DFT results

r2SCAN+rVV10 gives monolayer gallium(II) sulfide supported on Td-WTe2 an ideal work of separation (unrelaxed) of 0.254 J/m2, a height of the monolayer above the substrate surface of 3.27 Å, a work function Φ of the contact of 4.73 eV and a vacuum level shift on adding the 2D layer of -0.0180 eV. DFT-HSE06 gives trigonal Cs3AgCo2Br8 (P-3m1, No. 164) a computed bandgap energy of 3.5 eV. r2SCAN+rVV10 with HSE06 band edges predicts that a Te antisite on the Se site (Te_Se) in monoclinic Ba2GeTe2Se2 (P21/m, No. 11) (defect formation energy minimized over growth conditions) has a formation energy ΔEf with the Fermi level at the center of the bandgap of 0.38 eV. DFT-r2SCAN predicts that rhombohedral CaSc2TiO6 (R3, No. 146) (T/K = 600) has a force from third-order IFCs as % of that from second-order IFCs at classical thermal displacements of 20, a four-phonon share of heat-carrying phonon scattering in per cent of 8 and a percentage contribution of tunneling to thermal conductivity of 24. DFT-r2SCAN gives the (11-20) surface of MgHfO3 (R3c) (ending in O over 2 O) an energy of occupied surface states above the valence band maximum of 0.84 eV, a depth of empty surface states below the conduction band minimum of 0.85 eV and a mean tensile surface stress (τ11 + τ22)/2 of 0.4 N/m. r2SCAN+U predicts that a neutral F vacancy defect (v_F) in rutile-type NiF2 (μ_F at the F-rich limit) has a total moment difference (final − initial) of 1 μ_B. DFT-r2SCAN gives orthorhombic YPtGe2 (Immm, No. 71) an ε″ (interband, 0.5 eV) of 32, an ε″ (interband, 0.75 eV) of 28, an ε″ (interband, 1 eV) of 20, an ε″ (interband, 1.25 eV) of 16, an ε″ (interband, 1.5 eV) of 19 and an ε″ (interband, 2 eV) of 19. r2SCAN+U predicts that trigonal NiTa2O6 (P321, No. 150) has a maximum phonon frequency of 887 cm^-1, a mean phonon frequency of 376 cm^-1, a Debye temperature from the first moment of the phonon density of states of 721 K, a maximum phonon gap of 68 cm^-1, a vibrational energy at 0 K of 69.9 meV/atom and a specific heat cv at 298 K of 0.326 J/(g K). r2SCAN+U predicts that tetragonal Sr3Co2O4Cl2 (I4/mmm, No. 139) has a net magnetic moment μ of 0.0 Bohr magnetons per atom. DFT-r2SCAN gives orthorhombic Ca5Sn2P6 (Pbam, No. 55) a ΔEf of -1.0 eV/atom. r2SCANh predicts that cubic Hf3N4 (I-43d) has a computed bandgap energy of 2.0 eV. As measured, it has a band gap of 1.8 eV (cubic (c-Hf3N4)). B3PW91 gives beta-Al2TiO5 (Cmcm, No. 63) a computed largest energy gap near the Fermi level of 5.070 eV and a computed energy separation between the highest filled and lowest empty states of 5.070 eV. r2SCAN+rVV10 predicts that Ca(SCN)2·2H2O (Pnma) has an electric field gradient Vzz at Ca of -2.58 ×10²¹ V/m², a calcium electric field gradient (EFG) asymmetry parameter of 0.65, a Ca quadrupolar coupling constant CQ (absolute value) of 2.54 MHz, a highest zero-field quadrupole resonance frequency of the Ca nuclei of 0.520 MHz, an electric field gradient Vzz at O of -13.6 ×10²¹ V/m² and an oxygen electric field gradient (EFG) asymmetry parameter of 0.80. DFT-HSE06 gives tetragonal MgHfN2 (I41/amd, No. 141) a computed bandgap energy of 1.8 eV. DFT-r2SCAN gives triclinic Hf12TiN7F (P1, No. 1) (non-spin-polarized) a density ρ of 12.80 g/cm^3, an E_coh of 6.92 eV/atom and a density of states at the Fermi energy of 0.561 per eV per atom. rVV10 gives orthorhombic CCl2Se4 (Pna21, No. 33) a cell volume per atom of 25 A^3/atom. r2SCAN+U gives tetragonal Ac2NiO4 (I4/mmm, No. 139) a hole effective mass in the ab plane of 0.68 m₀. r2SCAN+rVV10 shifted to the HSE06 gap gives trigonal NaTlSrCl6 (P-31c, No. 163) a refractive index for 589 nm light polarised normal to the c axis of 1.83 and a nc(589 nm) of 1.82. DFT-r2SCAN predicts that cubic CoAsS (P213, No. 198) has an effective LO phonon energy ħω_LO of 39 meV. DFT-r2SCAN predicts that tetragonal CaHfPt2 (P4/mmm, No. 123) has an electric field gradient Vzz at Ca of -2.44 ×10²¹ V/m², a calcium electric field gradient (EFG) asymmetry parameter of 0.00, a Ca quadrupolar coupling constant CQ (absolute value) of 2.41 MHz, a highest zero-field quadrupole resonance frequency of the Ca nuclei of 0.516 MHz and a hafnium electric field gradient (EFG) asymmetry parameter of 0.00. OFR2 gives Al5N2PAs2 (R3m) a density of electronic states g(E) within roughly 0.2 eV on either side of the Fermi level of 0.050 states/eV per atom. DFT-r2SCAN predicts that monoclinic Na2CdGe2S6 (Cc, No. 9) (remark: signs depend on the cell's orientation) has an electro-optical coefficient r62 of 1.60 pm/V, an electro-optical coefficient r51 of -1.14 pm/V, an electro-optical coefficient r21 of 1.09 pm/V, an electro-optical coefficient r53 of -0.90 pm/V, an electro-optical coefficient r33 of 0.89 pm/V and an electro-optical coefficient r11 of 0.88 pm/V. HSE06 + spin-orbit coupling gives cubic ordered Cd0.875Zn0.125Te (F-43m, No. 216) an undoped electrical conductivity over relaxation time at 900 K of 0.0012 ×10¹⁸ per Ω m s. r2SCAN with HSE06 band edges gives an As dopant on a P site (As_P) in tetragonal SrGe2P2 (P42mc, No. 105) (defect formation energy minimized over growth conditions) a formation energy ΔEf with the Fermi level at the center of the bandgap of 0.07 eV. r2SCAN+U gives orthorhombic LiGdMnO3 (Cmcm, No. 63) a distance between the nearest lithium and oxygen atoms of 1.96 Å, a distance between the nearest gadolinium and oxygen atoms of 2.26 Å and a distance between the nearest manganese and oxygen atoms of 2.33 Å. PET-MAD-S 1.6 (machine-learned potential) predicts that Nb3Pd (Cmmm) has a ΔEf of -0.1 eV/atom. DFT-r2SCAN gives AlB2-type HfB2 a density of electronic states g(E) within roughly 0.2 eV on either side of the Fermi level of 0.090 states/eV per atom. DFT-r2SCAN gives a (101)-oriented monoclinic Cu4CdGe2S7 surface (Cc, No. 9) (remark: may be polar) a surface energy of 0.5 J/m2. r2SCAN+U gives SrCu(OH)4·H2O (P2/c) a Cu quadrupolar coupling constant CQ (absolute value) of 35.3 MHz and a highest zero-field quadrupole resonance frequency of the Cu nuclei of 17.8 MHz. r2SCAN+rVV10 predicts that the palladium diselenide/molybdenum diselenide vdW heterojunction has an interlayer binding energy of 16.1 meV/Å^2, a vdW gap width of 3.35 Å and an interface dipole of 0.0290 eV. r2SCAN + spin-orbit coupling predicts that p-type carriers in orthorhombic CaYCuS3 (Cmcm, No. 63) has a 900 K Seebeck coefficient when doped to 1e+18 carriers per cubic centimeter of 747 μV K⁻¹, a 900 K Seebeck coefficient when doped to 1e+19 carriers per cubic centimeter of 550 μV K⁻¹, a 900 K Seebeck coefficient when doped to 1e+20 carriers per cubic centimeter of 353 μV K⁻¹ and a 900 K Seebeck coefficient when doped to 1e+21 carriers per cubic centimeter of 168 μV K⁻¹. r2SCAN+rVV10 with independent particles and HSE06's gap, at 589 nm predicts that BaSeO4 (Pnma) (gap: HSE06, wavelength: 589, thickness: 500) has a sub-direct-gap refractive index n(589 nm) of 1.77 and a birefringence at 589 nm (if below the direct band gap) of 0.037.